First-principles data

1. trigonal MnSrSbO6 (space group #149): r2SCAN+U Drude plasma frequency 0.61 eV, root mean square (RMS) electron velocity on the Fermi surface 0.64 ×10⁵ m/s, figure of merit ρ0λ 91.2 ×10⁻¹⁶ Ω m², lowest plasma frequency ωp 0.57 eV, Drude plasma energy (maximum over directions) 0.68 eV, resistivity–mean free path product along the best axis 78.7 ×10⁻¹⁶ Ω m²
2. Au2In3Sn (space group R3m): r²SCAN Drude plasma frequency 6.48 eV, root mean square (RMS) electron velocity on the Fermi surface 10.7 ×10⁵ m/s, figure of merit ρ0λ 13.1 ×10⁻¹⁶ Ω m², lowest plasma frequency ωp 6.43 eV, Drude plasma energy (maximum over directions) 6.58 eV, resistivity–mean free path product along the best axis 12.8 ×10⁻¹⁶ Ω m²
3. monoclinic Ca3Pd2Sn3 intermetallic (space group #12): r²SCAN Drude plasma frequency 4.00 eV, root mean square (RMS) electron velocity on the Fermi surface 5.98 ×10⁵ m/s, figure of merit ρ0λ 20.2 ×10⁻¹⁶ Ω m², lowest plasma frequency ωp 3.54 eV, Drude plasma energy (maximum over directions) 4.80 eV, resistivity–mean free path product along the best axis 15.8 ×10⁻¹⁶ Ω m²
4. LaCe2Pd4Si4 (space group Immm): r²SCAN Drude plasma frequency 3.00 eV, root mean square (RMS) electron velocity on the Fermi surface 3.12 ×10⁵ m/s, figure of merit ρ0λ 19.0 ×10⁻¹⁶ Ω m², lowest plasma frequency ωp 1.96 eV, Drude plasma energy (maximum over directions) 3.54 eV, resistivity–mean free path product along the best axis 13.0 ×10⁻¹⁶ Ω m²
5. monoclinic sodium protactinium plutonium sulfide Na2PaPuS4 (space group #10): r²SCAN Drude plasma frequency 0.91 eV, root mean square (RMS) electron velocity on the Fermi surface 1.55 ×10⁵ m/s, figure of merit ρ0λ 95.0 ×10⁻¹⁶ Ω m², lowest plasma frequency ωp 0.57 eV, Drude plasma energy (maximum over directions) 1.31 eV, resistivity–mean free path product along the best axis 44.8 ×10⁻¹⁶ Ω m²
6. tetragonal Zr5AlPb2 intermetallic (space group #140): r²SCAN Drude plasma frequency 2.35 eV, root mean square (RMS) electron velocity on the Fermi surface 2.33 ×10⁵ m/s, figure of merit ρ0λ 24.0 ×10⁻¹⁶ Ω m², lowest plasma frequency ωp 1.91 eV, Drude plasma energy (maximum over directions) 3.04 eV, resistivity–mean free path product along the best axis 15.6 ×10⁻¹⁶ Ω m²
7. hexagonal Ti2CS (space group #194): r²SCAN Drude plasma frequency 2.72 eV, root mean square (RMS) electron velocity on the Fermi surface 3.88 ×10⁵ m/s, figure of merit ρ0λ 29.4 ×10⁻¹⁶ Ω m², lowest plasma frequency ωp 2.43 eV, Drude plasma energy (maximum over directions) 2.85 eV, resistivity–mean free path product along the best axis 26.9 ×10⁻¹⁶ Ω m²
8. tetragonal HfTiRh intermetallic (space group #107): r²SCAN Drude plasma frequency 3.77 eV, root mean square (RMS) electron velocity on the Fermi surface 3.90 ×10⁵ m/s, figure of merit ρ0λ 14.8 ×10⁻¹⁶ Ω m², lowest plasma frequency ωp 3.36 eV, Drude plasma energy (maximum over directions) 3.96 eV, resistivity–mean free path product along the best axis 13.3 ×10⁻¹⁶ Ω m²
9. tetragonal MnIr3 intermetallic (space group #139): r²SCAN Drude plasma frequency 5.25 eV, root mean square (RMS) electron velocity on the Fermi surface 4.13 ×10⁵ m/s, figure of merit ρ0λ 8.23 ×10⁻¹⁶ Ω m², lowest plasma frequency ωp 3.64 eV, Drude plasma energy (maximum over directions) 5.89 eV, resistivity–mean free path product along the best axis 6.74 ×10⁻¹⁶ Ω m²
10. Ta2VPtN (space group P4/mmm): r²SCAN Drude plasma frequency 3.83 eV, root mean square (RMS) electron velocity on the Fermi surface 3.90 ×10⁵ m/s, figure of merit ρ0λ 14.7 ×10⁻¹⁶ Ω m², lowest plasma frequency ωp 3.41 eV, Drude plasma energy (maximum over directions) 4.03 eV, resistivity–mean free path product along the best axis 13.1 ×10⁻¹⁶ Ω m²
11. orthorhombic VPd5 intermetallic (space group #65): r²SCAN Drude plasma frequency 3.86 eV, root mean square (RMS) electron velocity on the Fermi surface 2.81 ×10⁵ m/s, figure of merit ρ0λ 10.3 ×10⁻¹⁶ Ω m², lowest plasma frequency ωp 2.69 eV, Drude plasma energy (maximum over directions) 4.38 eV, resistivity–mean free path product along the best axis 7.82 ×10⁻¹⁶ Ω m²
12. tetragonal ordered ScRh2Ga0.5Al0.5 (space group #123): r²SCAN Drude plasma frequency 2.84 eV, root mean square (RMS) electron velocity on the Fermi surface 6.18 ×10⁵ m/s, figure of merit ρ0λ 39.6 ×10⁻¹⁶ Ω m², lowest plasma frequency ωp 2.80 eV, Drude plasma energy (maximum over directions) 2.91 eV, resistivity–mean free path product along the best axis 37.6 ×10⁻¹⁶ Ω m²
13. tetragonal Cu2LaSbAs (space group #129): r²SCAN Drude plasma frequency 3.88 eV, root mean square (RMS) electron velocity on the Fermi surface 7.60 ×10⁵ m/s, figure of merit ρ0λ 27.4 ×10⁻¹⁶ Ω m², lowest plasma frequency ωp 1.82 eV, Drude plasma energy (maximum over directions) 4.57 eV, resistivity–mean free path product along the best axis 20.7 ×10⁻¹⁶ Ω m²
14. tetragonal chromium iron germanide CrFe6Ge (space group #123): r²SCAN Drude plasma frequency 4.15 eV, root mean square (RMS) electron velocity on the Fermi surface 2.93 ×10⁵ m/s, figure of merit ρ0λ 10.7 ×10⁻¹⁶ Ω m², lowest plasma frequency ωp 3.32 eV, Drude plasma energy (maximum over directions) 4.50 eV, resistivity–mean free path product along the best axis 9.54 ×10⁻¹⁶ Ω m²
15. tetragonal titanium nickel silicide TiNi9Si2 (space group #123): r²SCAN Drude plasma frequency 2.13 eV, root mean square (RMS) electron velocity on the Fermi surface 2.06 ×10⁵ m/s, figure of merit ρ0λ 26.3 ×10⁻¹⁶ Ω m², lowest plasma frequency ωp 2.09 eV, Drude plasma energy (maximum over directions) 2.15 eV, resistivity–mean free path product along the best axis 26.2 ×10⁻¹⁶ Ω m²
16. Sc3TiTa3N8 (space group R-3m): r²SCAN Drude plasma frequency 4.77 eV, root mean square (RMS) electron velocity on the Fermi surface 6.57 ×10⁵ m/s, figure of merit ρ0λ 15.2 ×10⁻¹⁶ Ω m², lowest plasma frequency ωp 3.98 eV, Drude plasma energy (maximum over directions) 5.12 eV, resistivity–mean free path product along the best axis 13.3 ×10⁻¹⁶ Ω m²